Task: estimate the r²SCAN, from the optical spectrum result for Dy3Al4 in P-4m2.
Answer: intraband plasma frequency 3.31 eV